Simulation summary

Compound, Symmetry, Functional, Result
tetragonal TiTaMn₂, P4/mmm, DFT (r2SCAN), energy above hull 9 meV/atom; cohesive energy 4.90 eV/atom; states at Fermi level 0.54 per eV per atom; unenhanced Sommerfeld coefficient 5.08 mJ/(mol K²); density 10.29 g/cm³; formation energy with spin-orbit coupling -0.130 eV/atom
tetragonal CrPt₆Cu, P4/mmm, DFT (r2SCAN), energy above hull 0.0 meV/atom; cohesive energy 5.43 eV/atom; states at Fermi level 1.08 per eV per atom; unenhanced Sommerfeld coefficient 20.48 mJ/(mol K²); density 18.3 g/cm³; formation energy with spin-orbit coupling -0.228 eV/atom
hexagonal Mn₃VS₈, P6₃mc, DFT (r2SCAN), energy above hull 70 meV/atom; cohesive energy 3.94 eV/atom; states at Fermi level 0.33 per eV per atom; unenhanced Sommerfeld coefficient 9.5 mJ/(mol K²); density 3.62 g/cm³
ZrAl8C7, R-3m, DFT (r2SCAN), energy above hull 11 meV/atom; cohesive energy 5.80 eV/atom; states at Fermi level 0.06 per eV per atom; unenhanced Sommerfeld coefficient 2.2 mJ/(mol K²); density 3.48 g/cm³
YHfGa3, Cmcm, DFT (r2SCAN), energy above hull 47 meV/atom; cohesive energy 4.46 eV/atom; states at Fermi level 0.37 per eV per atom; unenhanced Sommerfeld coefficient 4.35 mJ/(mol K²); density 8.01 g/cm³; formation energy with spin-orbit coupling -0.659 eV/atom
cubic Sm₃Ru₄Ge₁₃, Pm3̄n, DFT (r2SCAN), energy above hull 70 meV/atom; states at Fermi level 0.36 per eV per atom; unenhanced Sommerfeld coefficient 17.0 mJ/(mol K²); density 8.07 g/cm³
BaAg3As2, C2/m, DFT (r2SCAN), energy above hull 20 meV/atom; cohesive energy 3.21 eV/atom; states at Fermi level 0.22 per eV per atom; unenhanced Sommerfeld coefficient 3.12 mJ/(mol K²); density 7.44 g/cm³
monoclinic Y₂Ru₂Ga₂C, C2/m, DFT (r2SCAN), energy above hull 0.0 meV/atom; cohesive energy 5.53 eV/atom; states at Fermi level 0.38 per eV per atom; unenhanced Sommerfeld coefficient 6.30 mJ/(mol K²); density 7.11 g/cm³